r2SCAN meta-GGA predicts that FGdNaO₁₂P₃Sr₃ (space group #147) has a valence-band hole effective mass within the ab plane of 16 mₑ and a m_h* (∥ c) of 10 mₑ.